DFT results

Crystal & Symmetry & System & Method & Result & experimental value \\
\hline
copper selenite & P2_1/c & - & r2SCAN+rVV10 & Cu-projected mean phonon frequency 203 cm-1; Se-projected mean phonon frequency 257 cm-1; O-projected mean phonon frequency 439 cm-1 & - \\
AlMo6Ti2 & C2/m & - & r²SCAN & imaginary dielectric function ε2 (interband only) at 3 eV 24; imaginary dielectric function ε2 (interband only) at 5 eV 14 & - \\
Cl5Cs2IrO & Cmcm & - & r2SCAN+rVV10 & θCW -12 K & - \\
PuRuAsH2 & Cmcm & - & r²SCAN & magnitude of CQ(As) 65.9 MHz; maximum arsenic nuclear quadrupole resonance (NQR) frequency 36.9 MHz; principal component of the electric field gradient at the hydrogen site 0.65 ×10²¹ V/m²; hydrogen electric field gradient (EFG) asymmetry parameter 0.13; magnitude of CQ(H) 0.045 MHz; maximum hydrogen nuclear quadrupole resonance (NQR) frequency 0.035 MHz & - \\
Y3Cu4Ge2Si2 & Immm & - & r²SCAN & G 79.3 GPa; Young's modulus 192 GPa; Poisson's ratio ν 0.21; ρ_calc 6.39 g/cm³; bulk modulus B 111 GPa; A^U 0.09 & - \\
FeIrTa2V4 & Pm & - & PET-OMat-S (machine-learned potential) & transverse elastic wave velocity in the polycrystal 2.824 km/s; ΘD (elastic) 386.3 K & - \\
sodium orthosilicate & P-42_1c & - & r²SCAN & ΔEf -2.23 eV per atom & Na4SiO4 (monoclinic): formation enthalpy -2106 kJ/mol (298 K) \\
CrGe2S14Y6 (001) & P1 & outermost layer S, subsurface S, Y, GeS, S, Y, YS, 2 S and Cr, from the bulk band edges & r²SCAN & surface ionization energy 4.56 eV & - \\